Calculated properties

## BiNbO4 (space group Cmc21)
r2SCAN results
unit-cell volume (24 atoms): 333.8 Å³

## Hf1 In1 Ir1 Os1 (space group F-43m)
r2SCAN results
volume of the conventional unit cell: 268.2 Å³
number of formula units Z: 4

## Cs1 La1 Se2 (space group R-3m)
r2SCAN results
cell volume (hexagonal axes): 438.0 Å³
number of atoms in the cell: 12

## ScTi2CN2 (space group Immm)
r2SCAN results
cell volume: 123.4 Å³
number of formula units Z: 2
volume per atom: 10.28 Å³

## Ag1 La1 N1 (space group P4/nmm)
MACE-MPA-0 (machine-learned potential) results
remark: doubtful: it relaxed to a cell whose proportions differ from the given one's by over 8%
unit cell volume (Z = 2): 147.8 Å³

## SnNb2O6 (space group C2/c)
PET-MAD-S 1.6 (machine-learned potential) results
conventional cell volume (Z = 4): 469.1 Å³
volume per atom: 13.03 Å³

## Ca1 F6 K2 Zn1 (space group P4/mmm)
PBEsol results
unit-cell volume (10 atoms): 153.4 Å³

## Li3MnScO3F2 (space group P3m1)
r2SCAN+U results
unit cell volume (10 atoms): 100.6 Å³